Computed values

| crystal | space group | method | remark | energy of mixing from Ga8P3As4Sb and Al8P3As4Sb in the Pm structure [meV/atom] |
|---|---|---|---|---|
| Ga4Al4P3As4Sb | Pm, monoclinic | B3PW91 | doubtful: it includes the strain energy of another functional's geometry | 2.082 |